{"compound": "Cs2NiBr5", "space_group": "P4/mmm", "method": "LDA+U", "unit cell volume [Å³]": 253.9, "number of formula units Z": 1, "volume per atom [Å³]": 31.74}
{"compound": "VGaF6", "space_group": "P-1", "method": "DFT-PBEsol", "unit cell volume [Å³]": 96.61, "number of atoms in the cell": 8}
{"compound": "MgVIr4Ga2", "space_group": "P4/mmm", "method": "DFT-r2SCAN", "volume of the unit cell [Å³]": 111.9, "number of formula units Z": 1}
{"compound": "Li2CoF6", "space_group": "P42/mnm", "method": "r2SCAN+U", "volume of the unit cell [Å³]": 178.2, "number of formula units Z": 2}
{"compound": "SnZnSeTe", "space_group": "R3m", "method": "PBE+D3(BJ)", "cell volume V (hexagonal axes, Z = 3) [Å³]": 358.0, "volume per atom [Å³]": 29.83}
{"compound": "Ru3Pt3Ag4Cu4", "space_group": "P-1", "method": "DFT-HSE06", "unit cell volume [Å³]": 205.0, "number of atoms in the cell": 14}
{"compound": "YLuCu2Te4", "space_group": "P2/m", "method": "DFT-r2SCAN", "unit cell volume [Å³]": 222.7, "number of atoms in the cell": 8}
{"compound": "SrCuPt", "space_group": "Imma", "method": "DFT-PBE", "unit cell volume [Å³]": 236.6, "number of atoms in the cell": 12}